DFT results

With PET-OMAD-S (machine-learned potential), we obtain for tetragonal Ag₁₂CuIn₃ (#123) a unit cell volume of 273.9 Å³ and a number of formula units Z of 1. Calculations on trigonal platinum triiodide (#150) with GGA-PBEsol yield a unit cell volume of 393.3 Å³ and a number of formula units Z of 3. With HSE, we obtain for trigonal Na₂CuBN₂ (#164) a unit cell volume of 99.18 Å³ and a number of atoms in the cell of 6. Calculations on orthorhombic Co₂IrNi₂Al₅ (#38) with GGA-PBEsol yield a unit cell volume (20 atoms) of 239.4 Å³. Calculations on CuPbSb (P213) with mBEEF yield a unit cell volume (12 atoms) of 276.8 Å³. Calculations on orthorhombic Ca₂DySi₃ (#62) with r²SCAN yield a unit cell volume of 547.9 Å³ and a number of formula units Z of 4. With r²SCAN, we obtain for monoclinic PtPdNi₂Si₃Ge (#6) a unit cell volume of 110.3 Å³ and a number of atoms in the cell of 8. With r²SCAN, we obtain for tetragonal Al₃BP₄ (#115) a unit cell volume of 145.7 Å³ and a number of formula units Z of 1. Calculations on brownmillerite Sr₂In₂O₅ (#46) with r²SCAN yield a unit cell volume (Z = 4) of 561.6 Å³ and a volume per atom of 15.60 Å³. Calculations on hexagonal Y₃Rh₉Sn₃P₂ (#189) with r²SCAN yield a unit cell volume of 285.6 Å³ and a number of formula units Z of 1. Calculations on tetragonal LaOsGe₃ (#107) with r²SCAN yield a unit cell volume (10 atoms) of 201.7 Å³ and a volume per atom of 20.17 Å³. Calculations on lonsdaleite (carbon) (#194) with HSE yield a unit cell volume of 22.38 Å³, a number of atoms in the cell of 4 and a volume per atom of 5.596 Å³. With PET-OMat-S+D3(BJ) (machine-learned potential), we obtain for trigonal ordered Sc₀.₅Al₀.₅N (#156) a unit cell volume of 49.19 Å³ and a number of atoms in the cell of 4. Calculations on cubic Zr₃TiO₈ (#215) with HSE yield a unit cell volume of 129.8 Å³ and a number of formula units Z of 1. With r2SCAN+rVV10, we obtain for orthorhombic Cs₃Tb₂Te₂BrCl₄ (#59) a unit cell volume (Z = 2) of 870.7 Å³ and a volume per atom of 36.28 Å³. With SevenNet-l3i5 (machine-learned potential), we obtain for rhombohedral La₂TiScO₆ (#148) a unit cell volume (hexagonal axes, 30 atoms) of 389.9 Å³ and a volume per atom of 13.00 Å³.